Simulation summary

non-crystalline Ge28S19Se53 was studied in r2SCAN with HSE06's shift (remark: a learned potential made the glass), where its index of refraction at 1550 nm equals 2.325.

non-crystalline As44Se56 was studied in r2SCAN with HSE06's shift (remark: a learned potential made the glass), where its index of refraction at 1550 nm equals 2.856.

Within r2SCAN with HSE06's shift, non-crystalline As33Ge32Te35 (remark: a learned potential made the glass) is found to have an index of refraction at 1550 nm of 4.497.

Within r2SCAN with HSE06's shift, non-crystalline Ga14Se19Te67 (remark: a learned potential made the glass) is found to have an index of refraction at 1550 nm of 4.143.

Within r2SCAN with HSE06's shift, non-crystalline Ge13Sb17Se11Te59 (remark: a learned potential made the glass) is found to have an index of refraction at 1550 nm of 4.566.

Within r2SCAN with HSE06's shift, amorphous Ge32Te28Se22S18 (remark: a learned potential made the glass) is found to have an index of refraction at 1550 nm of 2.954.

Within r2SCAN with HSE06's shift, non-crystalline As31Ge5Se64 (remark: a learned potential made the glass) is found to have an index of refraction at 1550 nm of 2.749.

Within r2SCAN with HSE06's shift, non-crystalline Ag9Sb22Te69 (remark: a learned potential made the glass) is found to have an index of refraction at 1550 nm of 5.101.

Within r2SCAN with HSE06's shift, non-crystalline Ge45S55 (remark: a learned potential made the glass) is found to have an index of refraction at 1550 nm of 2.771.

non-crystalline Ga14Ge11S75 was studied in r2SCAN with HSE06's shift (remark: a learned potential made the glass), where its index of refraction at 1550 nm equals 2.149.

non-crystalline Ga10Ge10Se22Te58 was studied in r2SCAN with HSE06's shift (remark: a learned potential made the glass), where its index of refraction at 1550 nm equals 3.815.

Within r2SCAN with HSE06's shift, non-crystalline As31Ge25Se44 (remark: a learned potential made the glass) is found to have an index of refraction at 1550 nm of 3.034.

Within r2SCAN with HSE06's shift, non-crystalline As42S58 (remark: a learned potential made the glass) is found to have an index of refraction at 1550 nm of 2.474.

Within r2SCAN with HSE06's shift, non-crystalline As21Ge44Te35 (remark: a learned potential made the glass) is found to have an index of refraction at 1550 nm of 4.755.

Within r2SCAN with HSE06's shift, non-crystalline As20Ge25In14Se41 (remark: a learned potential made the glass) is found to have an index of refraction at 1550 nm of 3.769.

non-crystalline Ag14In18Te68 was studied in r2SCAN with HSE06's shift (remark: a learned potential made the glass), where its index of refraction at 1550 nm equals 4.561.

amorphous Ge44S56 was studied in r2SCAN with HSE06's shift (remark: a learned potential made the glass), where its index of refraction at 1550 nm equals 2.642.